DFT results

| formula | symmetry | functional | result |
|---|---|---|---|
| ScAg3In | Cmcm | r2SCAN | bare plasma frequency ωpl 3.93 eV; rms band velocity at the Fermi level 6.54 ×10⁵ m/s; electrical resistivity times electron MFP 22.2 ×10⁻¹⁶ Ω m²; minimum plasma frequency 2.58 eV; maximum Drude plasma frequency 5.03 eV; best-axis ρλ 15.1 ×10⁻¹⁶ Ω m² |
| P42/nmc HfO2(100) on P42/mnm FeGa3(101) | - | r2SCAN+rVV10 with HSE06 band edges | VBO (HfO2 relative to FeGa3) -3.73 eV; CBO (HfO2 relative to FeGa3) 1.66 eV |